With SevenNet-0 (machine-learned potential), we obtain for SnHfSrBaO6 (Pmmm) a cell volume V (10 atoms) of 144.0 Å³. Calculations on Ga2CoMn (P4/mmm) with r²SCAN yield a cell volume V (Z = 1) of 51.20 Å³. With GGA-PBE, we obtain for Ta7ZrSeS (P4/nmm) a cell volume V (Z = 2) of 379.8 Å³. Calculations on AlIn3P3Sb (Cm) with GGA-PBEsol yield a cell volume V of 416.2 Å³ and a number of atoms in the cell of 16. Calculations on TiO2 (P4_2/nmc) with GGA-PBE yield a cell volume V of 61.39 Å³ and a number of formula units Z of 2. With GGA-PBEsol, we obtain for BaAs2N (C2/m) a cell volume V of 357.8 Å³ and a number of formula units Z of 4. Calculations on AlCo2Cr (Fm-3m) with GGA-PBEsol yield a cell volume V of 180.3 Å³, a number of atoms in the cell of 16 and a volume per atom of 11.27 Å³. Calculations on ScFeGeSe5 (P2_1/m) with r²SCAN+rVV10 yield a cell volume V of 390.6 Å³ and a number of formula units Z of 2. With GGA-PBEsol, we obtain for AgZrGe2 (P4/nmm) a cell volume V of 140.3 Å³, a number of atoms in the cell of 8 and a volume per atom of 17.54 Å³. With GGA-PBEsol, we obtain for ScTa2C3 (P-3m1) a cell volume V of 67.56 Å³, a number of atoms in the cell of 6 and a volume per atom of 11.26 Å³. With GGA-PBEsol, we obtain for CsKPdH6 (F-43m) a cell volume V of 625.8 Å³ and a number of atoms in the cell of 36. Calculations on 2H-CuScO2 (P63/mmc) with GGA-PBEsol yield a cell volume V of 100.3 Å³ and a number of atoms in the cell of 8. Calculations on Ca3Ga2P4 (C2/c) with r²SCAN+SOC yield a cell volume V of 802.1 Å³ and a number of atoms in the cell of 36. With r²SCAN, we obtain for Li2TbO2 (I4/mmm) a cell volume V of 96.90 Å³, a number of formula units Z of 2 and a volume per atom of 9.690 Å³. Calculations on MgMoF6 (C2/m) with rVV10 yield a cell volume V (Z = 2) of 205.7 Å³. Calculations on TeO2 (P4_32_12) with GGA-PBEsol yield a cell volume V of 173.0 Å³ and a number of formula units Z of 4. Calculations on BeFe2B2 (P4/mbm) with GGA-PBEsol yield a cell volume V of 75.90 Å³ and a number of formula units Z of 2. With r²SCAN, we obtain for NiNbGe (Pnma) a cell volume V (Z = 4) of 169.7 Å³. Calculations on PtRh2V3 (P4/mmm) with r²SCAN yield a cell volume V of 81.61 Å³ and a number of atoms in the cell of 6. With r²SCANh, we obtain for Ga2AgAsSe2 (I-4m2) a cell volume V of 289.3 Å³ and a number of formula units Z of 2. With PET-OMAD-S+D3(BJ) (machine-learned potential), we obtain for S (Cmme) a cell volume V (8 atoms) of 164.9 Å³ and a volume per atom of 20.62 Å³. Calculations on CuSCN (Pbca) with HSE06+D3 yield a cell volume V (Z = 8) of 515.2 Å³. With rev-vdW-DF2, we obtain for Mn2PbGeO6 (P4mm) a cell volume V (Z = 1) of 118.2 Å³. With r²SCAN+D3(BJ), we obtain for Sn2NbTaS4Se4 (P-1) a cell volume V (12 atoms) of 283.7 Å³. With r²SCAN, we obtain for Sn2CuCoZr2 (P-4m2) a cell volume V of 116.2 Å³, a number of formula units Z of 1 and a volume per atom of 19.36 Å³. With r²SCAN, we obtain for Li2KAs (Pmmn) a cell volume V (Z = 2) of 186.1 Å³ and a volume per atom of 23.26 Å³. With rev-vdW-DF2, we obtain for BiTeI (P3m1) a cell volume V (3 atoms) of 114.8 Å³. With MACE-MPA-0 (machine-learned potential), we obtain for Hg2SeTe (P3m1) a cell volume V of 136.2 Å³ and a number of formula units Z of 1. With r²SCAN+rVV10, we obtain for FeZr3Hf3Se2 (P31m) a cell volume V of 338.3 Å³, a number of atoms in the cell of 18 and a volume per atom of 18.79 Å³. With r²SCAN, we obtain for SnPbS2 (P4/mmm) a cell volume V of 102.6 Å³ and a number of formula units Z of 1. Calculations on Na (C2/m) with EAM (force field) yield a cell volume V (6 atoms) of 259.4 Å³. With r²SCAN, we obtain for Ni3Si (Pm-3m) a cell volume V of 41.60 Å³, a number of atoms in the cell of 4 and a volume per atom of 10.40 Å³.